First-principles data

| Formula | Space group | Method | Result |
|---|---|---|---|
| Co2RhAl3 intermetallic | Cmmm | DFT (PBEsol) | unit cell volume 143.2 Å³; number of formula units Z 2 |
| LiGa3 intermetallic | Pm-3m | DFT (PBEsol) | unit cell volume 63.62 Å³; number of atoms in the cell 4 |
| ScGaAl2O6 (scandium gallium aluminum oxide) | Pm | DFT (PBEsol) | unit cell volume (Z = 2) 207.6 Å³ |
| Mg2Ge3ZnS6 | P2/m | DFT (PBEsol) | unit cell volume 214.8 Å³; number of atoms in the cell 12 |
| WCl4 | C2/m | optB86b-vdW | unit cell volume (Z = 4) 461.4 Å³ |
| CaWSe4 (calcium tungsten selenide) | I41/a | DFT (PBEsol) | unit cell volume 643.0 Å³; number of formula units Z 4 |
| Cd2PbO4 (cadmium lead oxide) | C2/m | DFT (PBEsol) | unit cell volume (14 atoms) 200.2 Å³ |
| CdHgO2 (cadmium mercury oxide) | R-3m | r2SCAN meta-GGA | unit cell volume (hexagonal axes) 197.1 Å³; number of formula units Z 3 |